cubic Pu<sub>4</sub>BiPb<sub>3</sub> intermetallic (Pm-3m, no. 221) / PET-OMat-S (machine-learned potential) (remark: not the ground state) / unit cell volume 264.2 Å³ / number of formula units Z 1
tetragonal yttrium scandium gallium nitride Y<sub>3</sub>Sc<sub>2</sub>GaN<sub>6</sub> (P4/mmm, no. 123) / r2SCAN+SOC / volume of the unit cell (Z = 1) 155.3 Å³
Ba2NiP2 (C2/m) / r2SCAN+rVV10 / unit-cell volume (20 atoms) 498.4 Å³ / volume per atom 24.92 Å³
monoclinic yttrium zirconium nitride Y<sub>2</sub>ZrN<sub>3</sub> (C2/m, no. 12) / BEEF-vdW / cell volume 165.1 Å³ / number of atoms in the cell 12
cubic nickel ruthenium phosphide NiRuP (F-43m, no. 216) / r²SCAN / cell volume V 152.8 Å³ / number of atoms in the cell 12
orthorhombic CdP<sub>2</sub> / BEEF-vdW / conventional cell volume (12 atoms) 291.3 Å³
ScMgLa2 (No. 25) / LDA / cell volume (4 atoms) 108.0 Å³
orthorhombic LaYSiS<sub>5</sub> (P2<sub>1</sub>2<sub>1</sub>2<sub>1</sub>, no. 19) / r2SCAN+rVV10 / conventional cell volume (Z = 4) 767.0 Å³ / volume per atom 23.97 Å³
monoclinic yttrium molybdenum nitride YMoN<sub>3</sub> (P2<sub>1</sub>/m, no. 11) / r²SCAN / unit cell volume 153.5 Å³ / number of atoms in the cell 10
tetragonal Ti<sub>2</sub>Ag<sub>3</sub> intermetallic (P4/nmm, no. 129) / SevenNet-0 (machine-learned potential) / cell volume V (Z = 2) 176.3 Å³
tetragonal barium copper iridium oxide Ba<sub>2</sub>CuIrO<sub>6</sub> (I4/mmm, no. 139) / r²SCAN / unit-cell volume 265.4 Å³ / number of atoms in the cell 20
monoclinic Na<sub>2</sub>B<sub>8</sub>O<sub>13</sub> (P2<sub>1</sub>/c, no. 14) / LAK / unit cell volume 945.8 Å³ / number of atoms in the cell 92